{"compound": "baddeleyite-type HfO2", "system": "F–Si defect pair (F_{i}–Si_{Hf})", "method": "HSE06 hybrid DFT", "remark": "the host may rearrange around Si_Hf–F_i(0); Si_Hf–F_i can rearrange into a lower defect; the host may rearrange around F_i(0); F_i can rearrange into a lower defect", "pair binding energy ((Si_{Hf}–F_{i})[0] formed from Si_{Hf}[0] + F_{i}[0], positive = bound) [eV]": 0.90}